We ran DFT (r2SCAN) on CoPtIr2Ge2Si6 [Pm] and found that its cell volume V is 182.6 Å³, its number of formula units Z is 1 and its volume per atom is 15.22 Å³. When monoclinic CdHg2S3 [Cc] is calculated with r2SCAN+rVV10, the cell volume V (24 atoms) is 609.8 Å³. When monoclinic Zr4Hf2C3N3 [C2/m] is calculated with PET-OMAD-S (machine-learned potential), the cell volume V (Z = 2) is 290.5 Å³ and the volume per atom is 12.10 Å³. We ran optB88-vdW on WC-type molybdenum phosphide and found that its cell volume V is 29.66 Å³ and its number of formula units Z is 1.